We ran MACE-MPA-0 (machine-learned potential) on intermetallic Fe3Pb [No. 99] (remark: not the ground state; doubtful) and found that its enthalpy of formation is 0.4 eV per atom.
When LaCa2SbN [No. 123] is calculated with r²SCAN, the ε2^inter(0.5 eV) is 18, the ε2^inter(0.75 eV) is 8.7, the ε2^inter(1 eV) is 5.7, the ε2^inter(1.25 eV) is 3.9, the ε2^inter(1.5 eV) is 3.0 and the ε2^inter(2 eV) is 1.5.
When intermetallic La2YIn9 [No. 123] is calculated with r²SCAN, the plasma frequency is 5.17 eV, the rms band velocity at the Fermi level is 7.31 ×10⁵ m/s, the ρλ is 14.6 ×10⁻¹⁶ Ω m², the minimum plasma frequency is 5.14 eV, the maximum Drude plasma frequency is 5.24 eV and the ρ0λ along the best axis is 14.6 ×10⁻¹⁶ Ω m².
When Zn2Cd3S4Te [No. 44] is calculated with optB88-vdW, the cell volume per atom is 25 A^3/atom.
When byströmite (MgSb2O6) is calculated with r2SCAN with independent particles and HSE06's gap, the νd is 36.6, the spread of the absorption onset energy E_onset between polarisations is 0.86 eV, the IPA optical dielectric constant is 3.58, the maximum theoretical power conversion efficiency (PCE) of a solar absorber layer 500 nm thick is 0.1 % and the absorption coefficient at 589 nm is 0.00 per μm.
When YCoH4 (yttrium cobalt hydride) [No. 63] is calculated with r²SCAN, the electron effective mass along the c axis is 0.97 m_0, the a-axis electron effective mass is 1.1 m_0 and the electron effective mass along b is 2.6 m_0.
We ran r2SCAN+SOC on electrons in Ag3InAl2Se6 (silver indium aluminum selenide) [No. 82] and found that its maximum power factor divided by relaxation time at room temperature is 1.5 ×10¹⁰ W/(m K² s), its maximum power factor divided by relaxation time at 600 K is 4.1 ×10¹⁰ W/(m K² s) and its maximum power factor divided by relaxation time at 900 K is 6.9 ×10¹⁰ W/(m K² s).
We ran r²SCAN on kovdorskite (Mg2(PO4)(OH)·3H2O) and found that its hull distance is 0.0 meV per atom, its energy of cohesion is 4.38 eV per atom and its calculated density is 2.33 g/cm^3.
We ran rVV10 on ZnN6 (zinc nitride) [No. 14] (+1.5% biaxial strain parallel to (100)) and found that its lowest zone-center optical phonon frequency (negative if imaginary) is 29.81 cm^-1.
Experimentally, TiO2 (anatase, I41/amd) has a smallest direct gap of 3.5 eV. When ramsdellite TiO2 [No. 62] is calculated with GW (G0W0@r2SCAN), the calculated lowest direct bandgap is 4.37 eV, the spectral weight of the quasiparticle peak at the VBM is 0.73 and the quasiparticle weight at the conduction band minimum is 0.73.
We ran r²SCAN on MoAs2S [No. 12] and found that its plasma frequency is 3.21 eV, its rms band velocity at the Fermi level is 6.56 ×10⁵ m/s, its ρλ is 33.9 ×10⁻¹⁶ Ω m², its minimum plasma frequency is 0.79 eV, its maximum Drude plasma frequency is 5.25 eV and its ρ0λ along the best axis is 13.3 ×10⁻¹⁶ Ω m².
We ran r²SCAN on Ba3AsN [Pm-3m] and found that its rigidity modulus is 29 GPa and its modulus of elasticity in tension is 71 GPa.